Sc2MnAl3 (P63/mmc) | DFT-r2SCAN | volume of the conventional unit cell 212.9 Å³ | number of atoms in the cell 12